Computed values

[DFT-r2SCAN] orthorhombic EuCd2 [Imma], 151Eu Mössbauer spectrum: Eu Mössbauer shift δ (w.r.t. EuF3) = -9.0 mm/s, Mössbauer quadrupole coupling of europium = 2.74 mm/s, zz component of the Eu electric-field-gradient tensor in its principal axis system = 2.18 ×10²¹ V/m², (Vxx − Vyy)/Vzz at the Eu site = 0.30
[DFT-r2SCAN] tetragonal Sr2Eu2SnF10 [I4/mmm], 151Eu Mössbauer spectrum: Eu Mössbauer shift δ (w.r.t. EuF3) = -14.1 mm/s, Mössbauer quadrupole coupling of europium = 0.12 mm/s, zz component of the Eu electric-field-gradient tensor in its principal axis system = 0.095 ×10²¹ V/m², (Vxx − Vyy)/Vzz at the Eu site = 0.00
[r²SCAN+rVV10] monoclinic CsEuTaS4 [P21/m], 151Eu Mössbauer spectrum: Eu Mössbauer shift δ (w.r.t. EuF3) = -11.9 mm/s, Mössbauer quadrupole coupling of europium = 10.88 mm/s, zz component of the Eu electric-field-gradient tensor in its principal axis system = 8.66 ×10²¹ V/m², (Vxx − Vyy)/Vzz at the Eu site = 0.59